According to Tersoff (force field), SiC (P3m1, #156) has a volume of the unit cell of 127.1 Å³ and a number of atoms in the cell of 12.
According to LDA, TiRh7 (Fm-3m, #225) has a volume of the unit cell of 428.1 Å³, a number of atoms in the cell of 32 and a volume per atom of 13.38 Å³.
At the r2SCAN+rVV10 level, GaAl3Te6 (P1, #1) shows a volume of the unit cell of 317.3 Å³, a number of atoms in the cell of 10 and a volume per atom of 31.73 Å³.
At the r2SCAN level, GeSi7As6 (C2/m, #12) shows a volume of the unit cell of 1366 Å³ and a number of formula units Z of 4.
According to PBE, Ga3NSb2 (P3m1, #156) has a volume of the unit cell of 142.7 Å³ and a number of atoms in the cell of 6.
According to LDA, NaCl-type HfC has a volume of the unit cell (8 atoms) of 95.99 Å³ and a volume per atom of 12.00 Å³.
At the HSE06 level, TlSe-type InGaSe2 shows a volume of the unit cell (16 atoms) of 415.1 Å³.
At the PBEsol level, NbCoAl (Cmcm, #63) shows a volume of the unit cell of 327.4 Å³, a number of atoms in the cell of 24 and a volume per atom of 13.64 Å³.